Calculated properties

stibnite (Sb2S3) / PET-OMat-S+D3(BJ) (machine-learned potential) / volume of the conventional unit cell (20 atoms): 467.7 Å³